## C₄H₁₀CaN₈O₆ (#2)
r2SCAN+rVV10 results
Vzz(Ca): 2.12 ×10²¹ V/m²
(Vxx − Vyy)/Vzz at the Ca site: 0.93
magnitude of the Ca quadrupole coupling constant: 2.09 MHz
highest Ca NQR frequency: 0.406 MHz

## LiLaTh₂N₄ (#63)
r2SCAN results
Vzz(Li): 0.20 ×10²¹ V/m²
(Vxx − Vyy)/Vzz at the Li site: 0.42
magnitude of the Li quadrupole coupling constant: 0.197 MHz
highest Li NQR frequency: 0.101 MHz
Vzz(La): 10.9 ×10²¹ V/m²
(Vxx − Vyy)/Vzz at the La site: 0.43

## CsTl₃Cl₆ (#14)
r2SCAN+rVV10 results
Vzz(Cs): -7.73 ×10²¹ V/m²
(Vxx − Vyy)/Vzz at the Cs site: 0.83
magnitude of the Cs quadrupole coupling constant: 0.641 MHz
highest Cs NQR frequency: 0.127 MHz

## AgBiCl₄ (#15)
r2SCAN+rVV10 results
Vzz(Ag): -3.12 ×10²¹ V/m²
(Vxx − Vyy)/Vzz at the Ag site: 0.49
Vzz(Bi): -6.64 ×10²¹ V/m²
(Vxx − Vyy)/Vzz at the Bi site: 0.90
magnitude of the Bi quadrupole coupling constant: 67.8 MHz
highest Bi NQR frequency: 10.5 MHz

## CuCm₂(SO₄)₂(TeO₃)₂ (#2)
r2SCAN+U results
Vzz(Cu): -18.1 ×10²¹ V/m²
(Vxx − Vyy)/Vzz at the Cu site: 0.31
magnitude of the Cu quadrupole coupling constant: 96.4 MHz
highest Cu NQR frequency: 49.0 MHz
Vzz(Te): -48.6 ×10²¹ V/m²
(Vxx − Vyy)/Vzz at the Te site: 0.18

## SrEuNiO₂Br₂ (#107)
r2SCAN+U results
Vzz(O): 5.97 ×10²¹ V/m²
(Vxx − Vyy)/Vzz at the O site: 0.25
magnitude of the O quadrupole coupling constant: 3.70 MHz
highest O NQR frequency: 1.10 MHz

## Ni2AuGa2 (P4/mbm)
r2SCAN results
Vzz(Ni): -1.76 ×10²¹ V/m²
(Vxx − Vyy)/Vzz at the Ni site: 0.78
magnitude of the Ni quadrupole coupling constant: 6.89 MHz
highest Ni NQR frequency: 3.78 MHz
Vzz(Ga): -3.09 ×10²¹ V/m²
(Vxx − Vyy)/Vzz at the Ga site: 0.30

## CsRb3K4Br8 (R-3m)
r2SCAN+rVV10 results
Vzz(Cs): -2.06 ×10²¹ V/m²
(Vxx − Vyy)/Vzz at the Cs site: 0.00
magnitude of the Cs quadrupole coupling constant: 0.171 MHz
highest Cs NQR frequency: 0.037 MHz
Vzz(Rb): -1.31 ×10²¹ V/m²
(Vxx − Vyy)/Vzz at the Rb site: 0.56